We ran r²SCAN on ReGe₂ (space group Pnma, no. 62) and found that its conventional cell volume is 184.8 Å³ and its number of atoms in the cell is 12.
When Li₂HgSnS₂Te₂ (space group P1, no. 1) is calculated with r²SCAN, the unit cell volume (Z = 2) is 454.0 Å³ and the volume per atom is 28.38 Å³.